First-principles data

| Formula | Symmetry | Functional | Minimum Cu–Zn interatomic distance [Å] | Shortest Zn–Zn distance [Å] | Shortest Cu–Cu distance [Å] | Minimum Zr–Cu interatomic distance [Å] |
|---|---|---|---|---|---|---|
| Zr2Cu5Zn5 | Pmmm | r2SCAN | 2.42 | 2.46 | 2.49 | 2.83 |